LiFeS2 (lithium iron sulfide) (#23) was studied in r2SCAN, where its volume of the conventional unit cell equals 343.4 Å³ and its number of formula units Z equals 4. Within mBEEF, CsRbSr2Cl6 (cesium rubidium strontium chloride) (#65) is found to have a volume of the conventional unit cell of 713.5 Å³ and a number of formula units Z of 2.